VCsOBr2Cl2 (C2) / PBEsol (remark: doubtful: the cell and its end members may not have kept one structure) / mixing energy relative to CsVOCl4 and CsVOBr4 in the C2 structure: 0.263 meV per atom